Calculations on conduction-band electrons in ZnC4N2H4I2 in #11 with HSE06 + spin-orbit coupling yield a Seebeck coefficient at 300 K (doping 1e+18 per cm³) of -670 μV/K, a Seebeck coefficient at 300 K (doping 1e+19 per cm³) of -472 μV/K, a Seebeck coefficient at 300 K (doping 1e+20 per cm³) of -276 μV/K and a Seebeck coefficient at 300 K (doping 1e+21 per cm³) of -96 μV/K.
With r2SCAN, we obtain for RaTiF6 in R-3m an electron mass (in the ab plane) of 14 m_e and an electron mass (along c) of 15 m_e.
With PBEsol + spin-orbit coupling, we obtain for Hf2Ni in #140 a plasma energy of 1.6 eV, a root mean square Fermi speed of 0.16 ×10⁶ m/s, a states of both spins at Fermi level of 0.67 per eV per atom, an electron phonon coupling lambda of 0.44, a transport electron phonon coupling of 0.43 and a phonon energy below which half of the transport coupling lies of 11 meV.
With r2SCAN, we obtain for Hf3RhSi3 in Cmcm a shear modulus of 111 GPa, a Young's modulus of 275 GPa, a Poisson ratio of 0.24, a density of 10.4 g/cm³, a hydrostatic bulk modulus of 178 GPa and a universal anisotropy index of 0.21.